First-principles data

compound	space group	case	method	result
PtTe	R-3m	for T = 300 K	r2SCAN+rVV10	median heat-carrier speed in the least thermally conductive direction 0.83 km s⁻¹; median τ_ph (heat carriers, lowest-κ direction) 93 ps
Sr2Zn2O2TeSe	P3m1	at 300 K	DFT-r2SCAN	κ-weighted median phonon group velocity for transport along the most conductive direction 1.4 km s⁻¹; median relaxation time τ of the heat carriers in the direction of maximum thermal conductivity 9.0 ps
Sr₂YGaS₅	Cmc2₁	for T = 300 K	DFT-r2SCAN	κ-weighted median phonon group velocity for transport along the most conductive direction 1.8 km s⁻¹; median relaxation time τ of the heat carriers in the direction of maximum thermal conductivity 6.3 ps
AgMgIrF₆	P-31c	for T = 600 K	DFT-r2SCAN	median heat-carrier speed in the least thermally conductive direction 1.3 km s⁻¹; median τ_ph (heat carriers, lowest-κ direction) 3.3 ps
GeS (germanium monosulfide)	P3m1	for T = 300 K	r2SCAN+rVV10	κ-weighted median phonon group velocity for transport along the most conductive direction 2.2 km s⁻¹; median relaxation time τ of the heat carriers in the direction of maximum thermal conductivity 10 ps
CuMnO₂	C2/m	for T = 600 K	r2SCAN+U	median heat-carrier speed in the least thermally conductive direction 2.0 km s⁻¹; median τ_ph (heat carriers, lowest-κ direction) 10 ps
W₃MoSe₆S₂	P3m1	for T = 600 K	r2SCAN+rVV10	median heat-carrier speed in the least thermally conductive direction 1.3 km s⁻¹; median τ_ph (heat carriers, lowest-κ direction) 120 ps
Ba2(BO3)Br	P-3m1	at 300 K	DFT-r2SCAN	median heat-carrier speed in the least thermally conductive direction 1.0 km s⁻¹; median τ_ph (heat carriers, lowest-κ direction) 12 ps
Sr3Al2P4	Pnnm	at 600 K	r2SCAN+rVV10	median heat-carrier speed in the least thermally conductive direction 2.4 km s⁻¹; median τ_ph (heat carriers, lowest-κ direction) 7.1 ps
CaSbAsO₆	P-31c	for T = 300 K	DFT-r2SCAN	κ-weighted median phonon group velocity for transport along the most conductive direction 2.9 km s⁻¹; median relaxation time τ of the heat carriers in the direction of maximum thermal conductivity 12 ps
quartz-type boron phosphate	P3₁21	for T = 300 K	DFT-r2SCAN	κ-weighted median phonon group velocity for transport along the most conductive direction 4.1 km s⁻¹; median relaxation time τ of the heat carriers in the direction of maximum thermal conductivity 8.3 ps
RbInP₂O₇ (rubidium indium pyrophosphate)	P2₁/c	for T = 300 K	DFT-r2SCAN	median group velocity of heat-carrying phonons 2.0 km s⁻¹
BaN	C2/m	for T = 300 K	r2SCAN+rVV10	median group velocity of heat-carrying phonons 1.9 km s⁻¹
VP4	C2/c	at 300 K	DFT-r2SCAN	median heat-carrier speed in the least thermally conductive direction 3.1 km s⁻¹; median τ_ph (heat carriers, lowest-κ direction) 20 ps
As₂TeSe₆	C2/m	for T = 300 K	r2SCAN+rVV10	median heat-carrier speed in the least thermally conductive direction 1.1 km s⁻¹; median τ_ph (heat carriers, lowest-κ direction) 29 ps
YPaSe₄	C2/m	for T = 300 K	r2SCAN+rVV10	κ-weighted median phonon group velocity for transport along the most conductive direction 1.9 km s⁻¹; median relaxation time τ of the heat carriers in the direction of maximum thermal conductivity 22 ps
high-barium disilicate	-	for T = 300 K	DFT-r2SCAN	κ-weighted median phonon group velocity for transport along the most conductive direction 1.8 km s⁻¹
ordered GeSe₀.₅S₀.₅	Pmc2₁	for T = 300 K	r2SCAN+rVV10	κ-weighted median phonon group velocity for transport along the most conductive direction 1.7 km s⁻¹; median relaxation time τ of the heat carriers in the direction of maximum thermal conductivity 12 ps
Ga₅P₃Se₃	Pmm2	for T = 300 K	DFT-r2SCAN	κ-weighted median phonon group velocity for transport along the most conductive direction 1.8 km s⁻¹; median relaxation time τ of the heat carriers in the direction of maximum thermal conductivity 36 ps
Y₂Co(SO₄)₂(TeO₃)₂	P-1	for T = 300 K	r2SCAN+U	median group velocity of heat-carrying phonons 2.4 km s⁻¹
HoBi2O4Cl	P4/mmm	at 600 K	DFT-r2SCAN	κ-weighted median phonon group velocity for transport along the most conductive direction 2.1 km s⁻¹; median relaxation time τ of the heat carriers in the direction of maximum thermal conductivity 5.3 ps
Cu₃(TeO₃)₂Br₂	C2/m	for T = 300 K	r2SCAN+rVV10	median heat-carrier speed in the least thermally conductive direction 1.3 km s⁻¹; median τ_ph (heat carriers, lowest-κ direction) 16 ps
InS (indium monosulfide)	C2/m	for T = 300 K	r2SCAN+rVV10	median heat-carrier speed in the least thermally conductive direction 1.1 km s⁻¹; median τ_ph (heat carriers, lowest-κ direction) 16 ps
VMoO₅ (vanadyl molybdate)	P4/n	for T = 300 K	r2SCAN+U+rVV10	median heat-carrier speed in the least thermally conductive direction 1.8 km s⁻¹; median τ_ph (heat carriers, lowest-κ direction) 5.4 ps
AuAsO4	C2/c	at 600 K	DFT-r2SCAN	κ-weighted median phonon group velocity for transport along the most conductive direction 2.0 km s⁻¹; median relaxation time τ of the heat carriers in the direction of maximum thermal conductivity 11 ps
Sr₂Bi₂O₂Te₃	C2/m	for T = 300 K	r2SCAN+rVV10	κ-weighted median phonon group velocity for transport along the most conductive direction 1.2 km s⁻¹; median relaxation time τ of the heat carriers in the direction of maximum thermal conductivity 6.8 ps
orthorhombic silicon diarsenide	-	for T = 300 K	r2SCAN+rVV10	κ-weighted median phonon group velocity for transport along the most conductive direction 2.0 km s⁻¹; median relaxation time τ of the heat carriers in the direction of maximum thermal conductivity 34 ps
Ba₃La₂(CO₃)₅F₂	C2/m	for T = 300 K	DFT-r2SCAN	median group velocity of heat-carrying phonons 2.3 km s⁻¹
RbVCl₃	P6₃/mmc	for T = 300 K	r2SCAN+U+rVV10	κ-weighted median phonon group velocity for transport along the most conductive direction 1.6 km s⁻¹; median relaxation time τ of the heat carriers in the direction of maximum thermal conductivity 1.5 ps
P₂S₃ (diphosphorus trisulfide)	Pmn2₁	for T = 600 K	r2SCAN+rVV10	κ-weighted median phonon group velocity for transport along the most conductive direction 2.5 km s⁻¹; median relaxation time τ of the heat carriers in the direction of maximum thermal conductivity 2.3 ps
CaI₂ (calcium iodide)	P-3m1	for T = 300 K	r2SCAN+rVV10	κ-weighted median phonon group velocity for transport along the most conductive direction 1.2 km s⁻¹; median relaxation time τ of the heat carriers in the direction of maximum thermal conductivity 12 ps
CsFe3(SeO3)2F6	P-3m1	at 300 K	r2SCAN+U	κ-weighted median phonon group velocity for transport along the most conductive direction 2.0 km s⁻¹; median relaxation time τ of the heat carriers in the direction of maximum thermal conductivity 2.4 ps